Within r2SCAN+rVV10, Mg3(BO3)F3 (space group P63/m) is found to have a total spin moment of 0.00 μB per formula unit.
Within r2SCAN, monoclinic Au2MnF8 (space group P2_1/c, #14) is found to have a total spin moment of 0.00 μB per formula unit.
monoclinic FeBa2S4 (space group P2_1/m, #11) was studied in r2SCAN+rVV10, where its total spin moment equals 0.00 μB per formula unit.
Within r2SCAN, rhombohedral Zn3Cd8Hg6La2 (space group R-3m, #166) is found to have a total spin moment of 0.00 μB per formula unit.
Within r2SCAN, BaMgO2 (space group P3121) is found to have a total spin moment of 0.00 μB per formula unit.
Within r2SCAN, monoclinic Pd2RbAs2 (space group C2/m, #12) is found to have a total spin moment of 0.00 μB per formula unit.
rock-salt SrPo was studied in r2SCAN+rVV10, where its total spin moment equals 0.00 μB per formula unit.
Cs2Sr2TiTa2O10 (space group Fmm2) was studied in r2SCAN, where its total spin moment equals 0.00 μB per formula unit.